{"formula": "Fe2K3Cl8", "sg": "P-1", "xc": "r2SCAN+U+rVV10", "average K Bader charge [e]": 0.88, "average Fe Bader charge [e]": 1.49, "average Cl Bader charge [e]": -0.70}
{"formula": "NbGdBa2O6", "sg": "Fm-3m", "xc": "DFT-r2SCAN", "T_C [K]": 0.98, "mean-field critical temperature [K]": 1.2, "Curie–Weiss temperature [K]": 1.2, "magnon bandwidth [meV]": 0.13, "spin-wave stiffness [meV Å²]": 0.52, "A_ex [pJ/m]": 0.01}
{"formula": "ZrZn", "sg": "P4/nmm", "xc": "DFT-HSE06", "calculated band gap [eV]": 0.0}
{"formula": "Al2Cu4Zr3", "sg": "C2/m", "xc": "DFT-r2SCAN", "interband ε_2 at 0.5 eV": 91, "interband ε_2 at 0.75 eV": 54, "interband ε_2 at 1 eV": 34, "interband ε_2 at 1.25 eV": 29, "interband ε_2 at 1.5 eV": 23, "interband ε_2 at 2 eV": 14}
{"formula": "Cu4Zr6ScY", "sg": "I4mm", "xc": "SG4", "calculated band gap [eV]": 0.0}
{"formula": "AlGaZnTe3Se", "sg": "P1", "xc": "r2SCAN+rVV10", "elastic tensor component C45 [GPa]": -0.3, "elastic tensor component C46 [GPa]": -0.2, "elastic tensor component C56 [GPa]": 0.6}
{"formula": "hexagonal La2O3", "case": "F–vacancy pair moving on the O sublattice, 3+ charge state", "xc": "DFT-r2SCAN", "remark": "The guest and the vacancy have formal charges of one sign, so they may repel, and be kept together only by the definition; this method missed its lab check", "activation energy for migration in the (0 0 1) plane [eV]": 0.65}
{"formula": "SnIn3Ca", "sg": "Cmcm", "xc": "DFT-r2SCAN", "bare Drude plasma energy [eV]": 4.63, "lowest of the three principal unscreened plasma energies [eV]": 3.17, "first (lowest) plasmon energy [eV]": 11.61, "−ε_1/ε_2 at 633 nm": 0.39, "solar absorptance at zero transmittance [%]": 28, "luminous transmittance of a 10 nm thick film [%]": 14}
{"formula": "V2ZnN", "sg": "R-3m", "xc": "SG4", "remark": "doubtful: it includes the strain energy of another functional's geometry", "formation energy from the elements [eV atom⁻¹]": -0.7}
{"formula": "SnCoMg", "sg": "P4/nmm", "xc": "DFT-r2SCAN", "DOS at the Fermi level [per eV per atom]": 0.42}
{"formula": "Cs3AgSe2O8", "sg": "P-3m1", "xc": "DFT-r2SCAN", "nearest-neighbour Se–O distance [Å]": 1.63, "nearest-neighbour Ag–O distance [Å]": 2.53, "nearest-neighbour Cs–O distance [Å]": 2.95}
{"formula": "Ti3Te5", "sg": "P-1", "xc": "r2SCAN+rVV10", "net spin magnetisation including spin-orbit coupling [μB per formula unit]": 1.22}
{"formula": "CsKMoBr6", "sg": "P312", "xc": "r2SCAN+U+rVV10", "mean Mo spin magnetic moment including the spin polarization it induces [μ_B]": 2}
{"formula": "C14H13Cl2NO4", "sg": "P-1", "xc": "r2SCAN+rVV10", "electron effective mass [m_0]": 7.80}
{"formula": "HoHSe", "sg": "P-6m2", "xc": "r2SCAN shifted to the HSE06 gap", "long-wavelength index of refraction": 2.74, "high-frequency dielectric constant": 7.51, "refractive index at 589 nm": 2.94, "long-wavelength Δn": 0.030, "birefringence (λ = 589 nm)": 0.003, "direct absorption onset at α = 1 μm⁻¹ [eV]": 2.74}
{"formula": "SnSi3", "sg": "Cm", "case": "+3% biaxial strain in the (001) plane", "xc": "DFT-HSE06", "calculated E_g (direct) [eV]": 1.075, "strain-induced change in total energy [meV/atom]": 20.26, "mean in-plane normal stress in the tension-positive convention [GPa]": 4.478}
{"formula": "LaCrP2O8", "sg": "P-3", "xc": "r2SCAN+U", "rms thermal displacement of O atoms parallel to c at 298 K [Å]": 0.094, "O RMS displacement ⊥ c at 298 K [Å]": 0.093}
{"formula": "GaRhF6", "sg": "R-3", "xc": "DFT-HSE06", "high-frequency dielectric constant": 2.68, "refractive index": 1.64, "optical anisotropy Δn": 0.027, "sub-bandgap reflectance": 0.058, "electronic polarizability [Å³ per formula unit]": 7.95}
{"formula": "Sn2CN4", "sg": "Aea2", "xc": "r2SCAN+D3(BJ)", "remark": "doubtful: it includes the strain energy of another functional's geometry", "formation energy from the elements [eV atom⁻¹]": 0.2}
{"formula": "Cs2RbInP2", "sg": "Ibam", "case": "O on P's site", "xc": "r2SCAN+rVV10 with HSE06 band edges", "remark": "further charges may be stable", "ε(+1/-1) − E_v [eV]": 1.39, "E_c − ε(+1/-1) [eV]": 0.17}
{"formula": "Sc2Mg3Ag2", "sg": "C2/m", "xc": "DFT-r2SCAN", "DOS at the Fermi level [per eV per atom]": 0.68}
{"formula": "Sn2Al2La3", "sg": "Immm", "xc": "DFT-r2SCAN", "calculated band gap [eV]": 0.0}
{"formula": "Pt2NiSi", "sg": "Fmmm", "xc": "DFT-r2SCAN", "Pt 5d PDOS at E_F (states/eV/Pt atom)": 0.21, "Ni 3d PDOS at E_F (states/eV/Ni atom)": 0.40, "Si 3p PDOS at E_F (states/eV/Si atom)": 0.088}
{"formula": "Al4GeO8", "sg": "C2/m", "case": "at 600 kelvin", "xc": "DFT-r2SCAN", "frequency below which phonons contribute 50% of κ_L in 100 nm grains [cm^-1]": 180, "frequency below which phonons contribute 90% of κ_L in 100 nm grains [cm^-1]": 435}